{"compound": "CrMoO4F", "space_group": "P4/nmm", "method": "r²SCAN+U", "unit cell volume [Å³]": 183.5, "number of formula units Z": 2}
{"compound": "CoAlSi", "space_group": "F-43m", "method": "MACE-MPA-0 (machine-learned potential)", "unit cell volume (12 atoms) [Å³]": 166.6}